DFT results

formula & symmetry & system & method & result \\
\hline
monoclinic Y$_5$HfP$_6$ (yttrium hafnium phosphide) & No. 12 & - & r2SCAN meta-GGA & density of states at the Fermi energy including spin-orbit interaction 0.16 per eV per atom; cohesive energy including spin-orbit coupling 5.69 eV/atom \\
orthorhombic terbium chromite & - & - & r2SCAN+U & electron DOS mass m$_{de}$ 3.8 m_0; conduction-band effective DOS at room temperature 1.9e+20 per cm³; E(next same-spin CB) − E(lowest CB) 0.00 eV; hole effective mass m$_p$* 3.7 m_0; valence-band density-of-states effective mass 7.5 m_0; N$_v$ at room temperature 5.1e+20 per cm³ \\
orthorhombic C$_2$H$_6$KN$_4$O$_4$P & No. 43 & - & r2SCAN+rVV10 & electron effective mass along the a axis 5.9 m_0; electron mass parallel to the b-axis 9.9 m_0 \\
orthorhombic intermetallic TiTaAl & No. 62 & - & r2SCAN meta-GGA & magnitude of C$_Q$(Ta) 512 MHz; highest ν$_{NQR}$(Ta) 108 MHz; zz component of the Al electric-field-gradient tensor in its principal axis system 1.53 ×10²¹ V/m²; (V$_{xx}$ − V$_{yy}$)/V$_{zz}$ at the Al site 0.43; magnitude of C$_Q$(Al) 5.42 MHz; highest ν$_{NQR}$(Al) 1.57 MHz \\
tetragonal B1 C1 La4 Pd2 Zn2 & No. 139 & under uniaxial strain of +2.4% in the [100] direction & rVV10 & DOS near E$_F$ (about ±0.2 eV) 0.671 states/eV per atom \\
hexagonal intermetallic MgFe$_2$ & No. 194 & (10$\bar{1}$0)-oriented surface, film thickness 8.3 Å & r2SCAN meta-GGA & vacuum work function 3.87 eV \\
monoclinic Bi2 O10 Te2 W1 & No. 15 & point defect Sb$_\text{Te}$, growth conditions most conducive to defect formation & r2SCAN+rVV10 with HSE06 band edges & formation energy (charge +1, Fermi level at VBM) 0.16 eV; formation energy (charge -1, Fermi level at VBM) 2.87 eV \\
Sc2RuPt & P4/mmm & - & r2SCAN meta-GGA & per-atom electron population of the occupied Sc(3d) states 1.8; occupied Sc 3d band center relative to the Fermi level -2.50 eV; per-atom electron population of the occupied Ru(4d) states 7.6; occupied Ru 4d band center relative to the Fermi level -1.94 eV; per-atom electron population of the occupied Pt(5d) states 8.9; occupied Pt 5d band center relative to the Fermi level -3.99 eV \\